First-principles data

[r2SCAN+rVV10] Ti6Ge5(010)/GdGaO3(100) junction: shortest distance across = 1.86 Å, interface dipole = 0.21 eV
[r2SCAN+rVV10] Immm Li2PdO2(001) on P3221 SiO2(01-11): shortest distance across = 1.63 Å